Computed values

When Pd9Zn2Bi (P4/mmm) is calculated with r²SCAN, the average Bader volume of Pd is 16.0 Å^3, the average Bader volume of Zn is 11.3 Å^3 and the average Bader volume of Bi is 18.2 Å^3.
When Wadsley–Roth Nb$_9$O$_{21}$(PO$_4$) (I-4) is calculated with GW (G0W0 from r²SCAN), the calculated min. direct gap is 4.13 eV, the quasi-particle pole strength at the valence band top is 0.74, the Z$_{CBM}$ is 0.79, the calculated E$_{gap}$ with SO coupling is 4.01 eV and the calculated lowest direct bandgap including spin-orbit interaction is 4.12 eV.
When hafnium silicon lutetium aluminum oxide glass (Si/(Hf+Si+Lu+Al) = 0.23, Lu/(Hf+Si+Lu+Al) = 0.14, Al/(Hf+Si+Lu+Al) = 0.13) is calculated with r²SCAN with HSE06's shift (remark: a learned potential made the glass), the calculated E$_g$ (Tauc) is 5.815 eV and the n at 633 nm is 1.875.
We ran PBEsol+U on Ag2MnSeO6 (R3) (spins up-up-down) and found that its largest local magnetic moment (spin contribution) is 2.605 μB and its energy relative to the ferromagnetically initialized state is 1.274 meV per Mn atom.
We ran r²SCAN on Ag$_3$F$_5$ (C2/m) and found that its N(E$_F$) is 0.27 per eV per atom.
When lead monosulfide (PbS) (P6$_3$/mmc) is calculated with r²SCAN+rVV10, the Pb 6s PDOS per atom integrated over occupied states is 1.9, the occupied Pb 6s band center relative to the valence band maximum is -7.35 eV, the Pb 6p PDOS per atom integrated over occupied states is 1.5, the S 3p PDOS per atom integrated over occupied states is 4.7 and the occupied S 3p band center relative to the valence band maximum is -2.56 eV.
When AuPS$_2$ (Pm) (+1% biaxial strain parallel to (100)) is calculated with vdW-DF2, the cell volume per atom is 26 Å^3/atom.
We ran r²SCAN on YPdGe$_2$ (R-3m) and found that its N(E$_F$) is 0.29 per eV per atom.
When InTa$_3$Bi$_5$ (P6/mmm) ((10-10) in-plane biaxial strain of -3%, no out-of-plane cell relaxation) is calculated with CHGNet 0.3.0 (machine-learned potential), the elastic strain energy is 14.56 meV/atom and the mean in-plane normal stress in the tension-positive convention is -3.058 GPa.
When V$_3$Pd$_2$Pt (P4/mmm) (+0.8% strain applied along the [110] axis) is calculated with PBEsol, the average DOS within approximately ±0.2 eV of the Fermi level is 0.857 states/eV per atom, the elastic strain energy is 0.520 meV/atom and the uniaxial stress (tension positive) is 1.462 GPa.
When MgCdSnS3 (P3m1) is calculated with LDA, the ΔE$_f$ is -0.8 eV per atom.
When Sr$_2$AlPaO$_6$ (P2$_1$/c) is calculated with r²SCAN, the average net Bader charge per Sr atom is 1.62 e, the average net Bader charge per Al atom is 2.59 e, the average net Bader charge per Pa atom is 2.85 e and the average net Bader charge per O atom is -1.44 e.
We ran r²SCAN+rVV10 on Ag2HgGeTe3S (Cm) and found that its shear modulus is 11.8 GPa, its E-modulus is 32.2 GPa, its lateral contraction ratio ν is 0.36, its crystallographic density D$_x$ is 6.48 g cm⁻³, its bulk modulus (K) is 38.3 GPa and its universal anisotropy index (5G_V/G$_R$ + K$_V$/K$_R$ − 6) is 1.7.
When a Fe atom occupying a Sn lattice site in Ti$_2$SnO$_6$ (P-31m) is calculated with r²SCAN with HSE06 band edges (remark: further charges may be stable), the no-phonon line energy for electron trapping by the defect in charge state +4 is 2.52 eV, the Franck-Condon shift d$_{FC}$ for capture of an electron by a center of charge +4 is 0.71 eV, the average vibrational quantum for electron capture by a centre of charge +4 is 43 meV, the lower-bound Huang-Rhys factor for capture of an electron by the defect with charge +4 is 16.4, the classical ΔE$_b$ for nonradiative electron capture at charge +4 is 1.16 eV and the free-to-bound emission peak (radiative electron capture, initial q = +4) is 1.81 eV.
When Hf$_3$Ga$_2$Al$_2$ (Immm) is calculated with r²SCAN, the Al 3p PDOS per atom integrated over occupied states is 2.2 and the occupied Al 3p band center relative to the Fermi level is -3.36 eV.
When NiSeO3 (Pnma) is calculated with TM (remark: not the ground state), the largest local magnetic moment (spin contribution) is 1.659 μB. When NiSeO3 (Pnma) is measured, the ordered moment is 2.11 μB (perovskite, for Ni, 2.3 K, neutron powder diffraction).
When GaSbO$_3$ (Cc) is calculated with r²SCAN, the average Bader volume of Ga is 9.1 Å^3, the average Bader volume of Sb is 20.4 Å^3 and the average Bader volume of O is 14.9 Å^3.
We ran rigid-ion Morse (force field) on Ca$_3$MgO$_4$ (Pmmm) and found that its cell volume per atom is 13 Å^3/atom.
When Y$_7$Pd$_2$S$_2$ (Imm2) is calculated with r²SCAN, the free-carrier plasma frequency is 1.91 eV, the RMS Fermi velocity is 2.17 ×10⁵ m/s, the product of resistivity and mean free path is 31.4 ×10⁻¹⁶ Ω m², the plasma frequency along the direction where it is lowest is 1.04 eV, the maximum plasma frequency is 2.81 eV and the ρλ product along the best axis is 15.6 ×10⁻¹⁶ Ω m².
We ran r²SCAN on Hf2ZrPd4As4 (Pm) and found that its free-carrier plasma frequency is 0.97 eV, its RMS Fermi velocity is 2.71 ×10⁵ m/s, its product of resistivity and mean free path is 153 ×10⁻¹⁶ Ω m², its plasma frequency along the direction where it is lowest is 0.73 eV, its maximum plasma frequency is 1.15 eV and its ρλ product along the best axis is 97.0 ×10⁻¹⁶ Ω m².
When cubic LiBr (100) on a tetragonal ZrO$_2$ (100) substrate is calculated with r²SCAN+rVV10, the ideal work of separation (W$_{sep}$) is 0.57 J m-2, the d$_{min}$ (film–substrate) is 1.88 Å and the interfacial dipole shift is 0.24 eV.
We ran r²SCAN+U+rVV10 on KCoRhCl6 (C2) and found that its ΔE$_f$ is -1.2 eV per atom.
We ran r²SCAN shifted to the HSE06 gap with spin–orbit coupling on BiAcTl₂S₄ (P2/m, monoclinic) and found that its static refractive index n(0) is 3.14, its clamped-ion dielectric permittivity ε(∞) is 9.84, its n(589 nm) is 3.82, its optical birefringence (λ → ∞) is 0.079, its birefringence at 589 nm is 0.150 and its absorption threshold for vertical transitions at α = 1 μm⁻¹ is 1.21 eV.
When AlBNSb (P3m1) is calculated with r²SCAN+rVV10, the cell length a is 3.241 Å, the c-axis lattice parameter is 19.59 Å, the crystallographic density D$_x$ is 4.853 g cm⁻³ and the average nearest-neighbor distance is 1.986 Å.
When RbY2CuTe4 (Cmcm) is calculated with r²SCAN+rVV10, the energy above the hull (EAH) is 6 meV/atom, the cohesive energy (E$_{coh}$) is 4.32 eV per atom, the crystallographic density D$_x$ is 5.49 g cm⁻³ and the formation enthalpy with spin-orbit coupling is -1.355 eV per atom.
When ZnBeS$_2$ (Pmn2$_1$) is calculated with r²SCAN, the root-mean-square displacement of Zn along one axis at 298 K is 0.094 Å, the root-mean-square displacement of Be along one axis at 298 K is 0.091 Å and the root-mean-square displacement of S along one axis at 298 K is 0.079 Å.
We ran r²SCAN on Ni$_7$Zn$_6$Ge$_2$ (Fd-3m) and found that its root-mean-square displacement of Ni along one axis at 298 K is 0.087 Å, its root-mean-square displacement of Zn along one axis at 298 K is 0.084 Å and its root-mean-square displacement of Ge along one axis at 298 K is 0.083 Å.
We ran r²SCAN on a (210) slab of magnesium tetraborate (MgB$_4$O$_7$) (Cmcm) (terminated by O (out of B$_3$O$_6$) over BO, B$_2$O$_3$ (out of B$_3$O$_6$), Mg, BO$_3$ (out of B$_3$O$_6$), BO, B$_3$O$_5$ (out of B$_3$O$_6$) and Mg) and found that its energy of occupied surface states above the valence band maximum is 1.12 eV, its unoccupied surface-state depth (E$_c$ − E$_{ss}$) is 1.14 eV and its directionally averaged tensile surface stress is 2.1 N/m.
When RbNaAsH (P3m1) is calculated with r²SCAN+rVV10, the NN As–H separation is 1.54 Å, the NN Na–As separation is 2.96 Å and the NN Rb–H separation is 3.06 Å.
When Ag2O3 (Fdd2) (-1% biaxial strain in the (100) plane) is calculated with MACE-MPA-0 (machine-learned potential), the lowest q = 0 optical phonon frequency ν$_{opt}$ (minus sign if imaginary) is 77.72 cm⁻¹.
When a Re atom occupying a C lattice site in 4H-carborundum (2a position (0, 0, 0.19), optimal growth conditions for forming this defect) is calculated with r²SCAN with HSE06 band edges (remark: further charges may be stable), the energy of defect formation with the Fermi level at the gap centre is 8.13 eV.
We ran r²SCAN on HfTiSbAs (P-3m1) and found that its average net Bader charge per Hf atom is 1.58 e, its average net Bader charge per Ti atom is 1.38 e, its average net Bader charge per Sb atom is -1.24 e and its average net Bader charge per As atom is -1.72 e.